* CaLa2RuO6 in P21/c: r2SCAN and HSE06 frequency ω of the strongest infrared-active mode 504 cm^-1, absolute infrared intensity of the most intense band 1253 km/mol, combined IR intensity of all vibrational modes 9755 km/mol, maximum polar-mode LO frequency ω_LO 675 cm^-1